At the the study of a defect in DD-RSH-CAM (with r2SCAN+rVV10's lattice and size correction) level, Ga on the Zn site in monoclinic AgZnGaTe3 (Cm) shows a depth of the defect donor level below the conduction band edge (DD-RSH-CAM functional) of 0.10 eV, an EA − E_VBM of the defect (DD-RSH-CAM) of 1.19 eV and a DD-RSH-CAM depth of the defect's deepest level from the nearer band edge of 0.10 eV.